## tetragonal SiTaZr [No. 139], +1.5% [001]/[100] shear strain
r²SCAN results
min. optical phonon freq. at Γ (imag. as negative): 135.5 1/cm

## tetragonal BrCs2ILi2O [No. 107]
r²SCAN results
min. optical phonon freq. at Γ (imag. as negative): -303.0 1/cm
direction-averaged optical dielectric constant: 3.314
long-wavelength refractive index n∞ averaged over polarisation directions: 1.820
birefringence (ne − no): 0.086

## tetragonal AgNiP [No. 139]
PET-OMat-S (machine-learned potential) results
min. optical phonon freq. at Γ (imag. as negative): 56.97 1/cm

## tetragonal CuZn2Zr3 [No. 123]
MACE-MPA-0 (machine-learned potential) results
min. optical phonon freq. at Γ (imag. as negative): 86.69 1/cm

## tetragonal AuGeIn2Sr [No. 107], +1% strain along the [110] axis, no transverse cell relaxation
r²SCAN results
min. optical phonon freq. at Γ (imag. as negative): 51.14 1/cm

## rhombohedral CGaTa2 [No. 160]
PET-OMAD-S (machine-learned potential) results
min. optical phonon freq. at Γ (imag. as negative): 106.7 1/cm

## cubic Al3InSe4 [No. 221], +1.6% strain applied along the [110] axis
PET-MAD-S 1.6 (machine-learned potential) results
min. optical phonon freq. at Γ (imag. as negative): 53.21 1/cm

## tetragonal AgC2K [No. 123], ε_biax = -2.25% in the (110) plane, all other strains zero
GGA-PBEsol results
min. optical phonon freq. at Γ (imag. as negative): 63.95 1/cm

## tetragonal sodium gallate [No. 122], biaxially strained by -2% in the (100) plane
GGA-PBEsol results
min. optical phonon freq. at Γ (imag. as negative): 148.3 1/cm
direction-averaged optical dielectric constant: 3.207
long-wavelength refractive index n∞ averaged over polarisation directions: 1.791

## trigonal SSe3SnZr [No. 156], pressurized to 1.5 GPa
rVV10 results
min. optical phonon freq. at Γ (imag. as negative): 28.01 1/cm

## rhombohedral O6Pb3Sn [No. 148], pressurized to 3 GPa
PBEsol0 results
min. optical phonon freq. at Γ (imag. as negative): 61.17 1/cm

## trigonal Bi2GeSb2Te7 [No. 164]
rVV10 results
min. optical phonon freq. at Γ (imag. as negative): 14.90 1/cm

## tetragonal Ca3O7Sc2 [No. 139]
MACE-MPA-0 (machine-learned potential) results
min. optical phonon freq. at Γ (imag. as negative): -156.7 1/cm

## cubic O8SnSr6 [No. 225]
r²SCAN results
min. optical phonon freq. at Γ (imag. as negative): 73.56 1/cm
direction-averaged optical dielectric constant: 3.345
long-wavelength refractive index n∞ averaged over polarisation directions: 1.829
birefringence (ne − no): 0.000

## orthorhombic PdPt2Rh21 [No. 71]
SevenNet-l3i5 (machine-learned potential) results
min. optical phonon freq. at Γ (imag. as negative): 72.08 1/cm

## hexagonal AlCu2Ti [No. 194]
GGA-PBEsol results
min. optical phonon freq. at Γ (imag. as negative): 113.3 1/cm
ρph(300 K) in the ab plane: 30.69 μΩ-cm
300 K lattice-scattering resistivity along c: 25.04 μΩ-cm
EPC constant λ: 0.234
electron mean free path at room temperature: 7.170 nm

## monoclinic AlB2InN4 [No. 6]
GGA-PBEsol results
min. optical phonon freq. at Γ (imag. as negative): 144.7 1/cm
direction-averaged optical dielectric constant: 5.918
long-wavelength refractive index n∞ averaged over polarisation directions: 2.433

## EuAg2Zn2 [I4/mmm], on the lattice of CaAg2Zn2
HSE06 results
min. optical phonon freq. at Γ (imag. as negative): 80.04 1/cm

## rhombohedral As2In7Sb5 [No. 160], -1.5% strain applied along the [11-20] axis
r²SCAN results
min. optical phonon freq. at Γ (imag. as negative): 21.01 1/cm

## tetragonal lead tetrachloride [No. 121], pressurized to 4.5 GPa
sX-LDA results
min. optical phonon freq. at Γ (imag. as negative): 66.85 1/cm

## NbW3Co8 [P-4m2]
SevenNet-l3i5 (machine-learned potential) results
min. optical phonon freq. at Γ (imag. as negative): 19.34 1/cm

## monoclinic AlGaN4Sc2 [No. 10]
GGA-PBEsol results
min. optical phonon freq. at Γ (imag. as negative): 147.0 1/cm

## pseudowollastonite-type strontium metasilicate
rigid-ion Morse (force field) results
min. optical phonon freq. at Γ (imag. as negative): 66.16 1/cm

## trigonal Hg3SeTe2 [No. 156]
r²SCAN results
min. optical phonon freq. at Γ (imag. as negative): 17.04 1/cm